First-principles data

compound & space group & functional & real part of the relative permittivity at 633 nm & imaginary part of the relative permittivity at 633 nm \\
\hline
trigonal YLa2S3 & P-3m1 & r2SCAN & -4.1 & 2.3 \\